{"compound": "rhombohedral Ba₃Al(BO₃)₃", "space_group": "No. 148", "system": "Nd_{Ba} center", "method": "HSE06", "remark": "4f levels left out", "transition level above valence band (+1/0) [eV]": 5.11, "transition level below conduction band (+1/0) [eV]": 1.23, "transition level above valence band (0/-1) [eV]": 5.51, "transition level below conduction band (0/-1) [eV]": 0.83}